crystalline AuAl<sub>2</sub> by r2SCAN meta-GGA → relative formation volume ΔV<sub>f</sub>/V<sub>elements</sub> 9.94 %, Δ<sub>f</sub>H -139.92 kJ/mol, signed distance to the convex hull of competing phases (negative if stable) -61.83 kJ/mol, tensile modulus 121.100 GPa, bulk modulus B 118.5 GPa, elastic shear modulus 45.5 GPa
co-substituted CuSn (Fe on 3/10 Cu sites, In on 1/10 Sn sites) by r2SCAN meta-GGA (remark: it fails the test of stability) → relative formation volume ΔV<sub>f</sub>/V<sub>elements</sub> -4.25 %, Δ<sub>f</sub>H 0.0197 eV/atom, signed distance to the convex hull of competing phases (negative if stable) 0.056 eV/atom
Cu2Sb by r2SCAN meta-GGA → relative formation volume ΔV<sub>f</sub>/V<sub>elements</sub> -11.05 %, Δ<sub>f</sub>H 8.58 kJ/mol, signed distance to the convex hull of competing phases (negative if stable) 8.58 kJ/mol, tensile modulus 107.800 GPa, bulk modulus B 101.8 GPa, elastic shear modulus 40.7 GPa
co-substituted Cu<sub>9</sub>In<sub>4</sub> (Zn on 11/36 Cu sites, Sb on 6/16 In sites) by r2SCAN meta-GGA (remark: it fails the test of stability) → relative formation volume ΔV<sub>f</sub>/V<sub>elements</sub> -6.06 %, Δ<sub>f</sub>H 0.0499 eV/atom, signed distance to the convex hull of competing phases (negative if stable) 0.1628 eV/atom
Pd<sub>2</sub>Al in which bismuth replaces 2 of 8 aluminum atoms by r2SCAN meta-GGA → relative formation volume ΔV<sub>f</sub>/V<sub>elements</sub> -9.08 %, Δ<sub>f</sub>H -0.6632 eV/atom, signed distance to the convex hull of competing phases (negative if stable) 0.0341 eV/atom
Pt5Al3 by r2SCAN meta-GGA → relative formation volume ΔV<sub>f</sub>/V<sub>elements</sub> -6.42 %, Δ<sub>f</sub>H -740.8 kJ/mol, signed distance to the convex hull of competing phases (negative if stable) -2.48 kJ/mol, tensile modulus 196 GPa, bulk modulus B 220 GPa, elastic shear modulus 72 GPa
co-substituted Ni<sub>3</sub>Sn<sub>4</sub> (Pt on 1/9 Ni sites, In on 5/12 Sn sites) by r2SCAN meta-GGA → relative formation volume ΔV<sub>f</sub>/V<sub>elements</sub> -10.4 %, Δ<sub>f</sub>H -0.265 eV/atom, signed distance to the convex hull of competing phases (negative if stable) 0.034 eV/atom
PtAl<sub>2</sub> in which gallium replaces 3 of 14 aluminum atoms by r2SCAN meta-GGA → relative formation volume ΔV<sub>f</sub>/V<sub>elements</sub> 6.27 %, Δ<sub>f</sub>H -0.899 eV/atom, signed distance to the convex hull of competing phases (negative if stable) 0.013 eV/atom
crystalline NiSb<sub>2</sub> by r2SCAN meta-GGA → relative formation volume ΔV<sub>f</sub>/V<sub>elements</sub> -13.99 %, Δ<sub>f</sub>H -56.43 kJ/mol, signed distance to the convex hull of competing phases (negative if stable) -6.54 kJ/mol, tensile modulus 124.000 GPa, bulk modulus B 95.6 GPa, elastic shear modulus 48.3 GPa
crystalline Pt<sub>2</sub>Al by r2SCAN meta-GGA → relative formation volume ΔV<sub>f</sub>/V<sub>elements</sub> -5.70 %, Δ<sub>f</sub>H -262.23 kJ/mol, signed distance to the convex hull of competing phases (negative if stable) -5.85 kJ/mol
co-substituted AgAl (Pd on 2/10 Ag sites, Pb on 1/10 Al sites) by r2SCAN meta-GGA (remark: it fails the test of stability) → relative formation volume ΔV<sub>f</sub>/V<sub>elements</sub> -0.543 %, Δ<sub>f</sub>H -0.0621 eV/atom, signed distance to the convex hull of competing phases (negative if stable) 0.16 eV/atom
Ni<sub>3</sub>Al in which platinum replaces 6 of 15 nickel atoms by r2SCAN meta-GGA → relative formation volume ΔV<sub>f</sub>/V<sub>elements</sub> -5.33 %, Δ<sub>f</sub>H -0.610 eV/atom, signed distance to the convex hull of competing phases (negative if stable) -0.029 eV/atom
crystalline AgZn by r2SCAN meta-GGA → relative formation volume ΔV<sub>f</sub>/V<sub>elements</sub> -2.30 %, Δ<sub>f</sub>H -5.98 kJ/mol, signed distance to the convex hull of competing phases (negative if stable) -0.40 kJ/mol, tensile modulus 63.0 GPa, bulk modulus B 108 GPa, elastic shear modulus 22 GPa
crystalline Au<sub>8</sub>Al<sub>3</sub> by r2SCAN meta-GGA → relative formation volume ΔV<sub>f</sub>/V<sub>elements</sub> -1.98 %, Δ<sub>f</sub>H -288 kJ/mol, signed distance to the convex hull of competing phases (negative if stable) -2.1 kJ/mol, tensile modulus 98.1 GPa, bulk modulus B 143 GPa, elastic shear modulus 35 GPa
crystalline PtSn by r2SCAN meta-GGA → relative formation volume ΔV<sub>f</sub>/V<sub>elements</sub> -5.33 %, Δ<sub>f</sub>H -129.2 kJ/mol, signed distance to the convex hull of competing phases (negative if stable) -24 kJ/mol
AgIn<sub>2</sub> in which aluminum replaces 3 of 16 indium atoms by r2SCAN meta-GGA → relative formation volume ΔV<sub>f</sub>/V<sub>elements</sub> -2.24 %, Δ<sub>f</sub>H 0.00227 eV/atom, signed distance to the convex hull of competing phases (negative if stable) 0.041 eV/atom